Within LDA, ScAlB2N4 in Pm is found to have a conventional cell volume of 68.30 Å³, a number of formula units Z of 1 and a volume per atom of 8.538 Å³.
CaRu3B2 in P6/mmm was studied in PBEsol, where its conventional cell volume (Z = 1) equals 77.40 Å³ and its volume per atom equals 12.90 Å³.
Within HSE06, Hf4O5N2 in Cm is found to have a conventional cell volume of 308.7 Å³ and a number of atoms in the cell of 22.
Within PBEsol, Sc3Ti2GaCo6 in Immm is found to have a conventional cell volume of 319.7 Å³ and a number of atoms in the cell of 24.